DFT results

Calculations on tetragonal HfTiCu intermetallic (P4/nmm) (biaxial ε∥ = +1.5%, (110) plane) with r²SCAN yield an ε⊥ (normal to the (110) plane) of -1.446 %.